Simulation summary

We ran r2SCAN meta-GGA on TaZr3SnO10 (space group R3m) and found that its formation energy is -3.12 eV/atom. When monolayer LaOCl stacked on monolayer arsenene is calculated with r2SCAN+rVV10 with HSE06 band edges, the barrier height for electrons going from arsenene to LaOCl is 1.38 eV. When KMgMoCl6 (space group P-31c) is calculated with HSE06 hybrid DFT, the computed E_g^dir is 4.14 eV. When ScSeF (space group C2/m) is calculated with GW (G0W0@r2SCAN), the computed band gap E_g is 3.27 eV. When Nb5Si3(110) deposited on Lu2SiO5(11-1) is calculated with r2SCAN+rVV10 with HSE06 band edges (remark: this method failed a lab check: a barrier's change between two metals on one substrate), the barrier height Φ_Bn is 1.55 eV and the barrier height Φ_Bp is 4.97 eV. When Ga3Sn (space group Fm-3m) is calculated with r2SCAN meta-GGA, the absorptive part of the interband relative permittivity at 0.5 eV is 111, the absorptive part of the interband relative permittivity at 0.75 eV is 32, the absorptive part of the interband relative permittivity at 1 eV is 38, the absorptive part of the interband relative permittivity at 1.25 eV is 63, the absorptive part of the interband relative permittivity at 1.5 eV is 48 and the absorptive part of the interband relative permittivity at 2 eV is 18. When cubic HfO2 (space group Fm-3m) is calculated with DFT (PBEsol), the ρ_calc is 11.05 g cm⁻³, the average nearest-neighbor distance is 2.174 Å, the lattice constant a is 5.020 Å and the average Hf-site bond length (8 nearest neighbors) is 2.174 Å. Experimentally, it has a density of 10.3 g/cm³ (fluorite, high-temperature phase) and a = 5.11 Å (cubic). We ran r2SCAN+rVV10 on HgPd3Te4 (space group P-3m1) and found that its bulk modulus B is 56 GPa. When BiScS3 (space group P21/m) (at the lattice parameters of BiInS3) is calculated with r2SCAN meta-GGA, the average nearest-neighbor distance is 2.632 Å and the average Sc-site bond length (6 nearest neighbors) is 2.624 Å. When YFeRhSi2 (space group I-4m2) is calculated with r2SCAN meta-GGA, the 4d-projected electron count per Y site in the occupied bands is 2.1, the occupied Y 4d band centre relative to E_F is -2.83 eV, the 3d-projected electron count per Fe site in the occupied bands is 7.0, the occupied Fe 3d band centre relative to E_F is -1.90 eV, the 4d-projected electron count per Rh site in the occupied bands is 8.4 and the occupied Rh 4d band centre relative to E_F is -3.46 eV. We ran HSE06 + spin-orbit coupling on mobile electrons in silicon(IV) oxide (SiO2) (space group Ibam) and found that its largest ratio of power factor to scattering time at 300 K is 3.0 ×10¹⁰ W/(m K² s), its largest ratio of power factor to scattering time at 600 K is 8.4 ×10¹⁰ W/(m K² s) and its largest ratio of power factor to scattering time at 900 K is 15 ×10¹⁰ W/(m K² s). We ran PET-MAD-S 1.6 (machine-learned potential) on A15 Ta3Pt and found that its formation energy is -0.36 eV/atom.